Compound	Symmetry	Functional	Magnitude of the largest U magnetic moment within atomic spheres [Bohr magnetons]
Ba₂LuUO₆	Fm3̄m	hybrid DFT (HSE06)	0.87